According to r2SCAN+rVV10, monoclinic Bi₄(P₂Se₆)₃ [P2₁/c] has an electron effective mass along b of 0.46 mₑ, a me* at 8° from a of 0.73 mₑ and a me* (8° from c*) of 4.9 mₑ.